Calculated properties

TbSb [Fm-3m] | r2SCAN meta-GGA | intermediate-to-maximum principal plasma frequency ratio 1 | flat-surface solar absorptance 60 % | luminous transmittance in daylight (10 nm film) 36 % | plasmonic quality factor −ε1/ε2 at 633 nm 0.00 | R(633 nm) 39 % | polarization-dependent reflectance difference (633 nm) 0 points
Pu₃K₃GeS₈ [R3̄m] | r²SCAN+rVV10 | energy above the convex hull 90 meV/atom | cohesive energy Ec 4.44 eV per atom | mass per unit volume 4.81 g cm⁻³ | formation energy with SOC -1.603 eV per atom